Task: estimate the r²SCAN shifted to the HSE06 gap result for Na4SnS4 in P-421c, No. 114.
Answer: ordinary refractive index at 589 nm 2.10 and refractive index for 589 nm light polarised parallel to the c-axis 2.09